When SrIrGe3 (space group Fmm2) is calculated with HSE06, the unit-cell volume is 402.9 Å³ and the number of formula units Z is 4. We ran PBEsol on TiSiC2 (space group No. 115) and found that its unit cell volume is 46.53 Å³ and its number of formula units Z is 1. We ran HSE06 on Ba2TiPoO6 (space group R3) and found that its unit cell volume (hexagonal axes) is 906.0 Å³ and its number of atoms in the cell is 60. We ran r2SCAN on SrZnAl3 (space group I4mm) and found that its volume of the unit cell is 210.2 Å³ and its number of atoms in the cell is 10.